First-principles data

At the GGA-PBE level, AuCrS2 (gold chromium sulfide) in R3m, rhombohedral (remark: other calculations of this phase find no net moment) shows a net magnetic moment of 3.0 μB per formula unit. According to r2SCAN+rVV10, YAu3S3 (yttrium gold sulfide) in Fddd, orthorhombic has a net magnetic moment of 0.00 μB per formula unit.